PBEsol run on Be2Ge (Fm-3m) finished: frequency of the lowest Γ-point optical mode (negative values denote imaginary frequencies) = 371.8 cm-1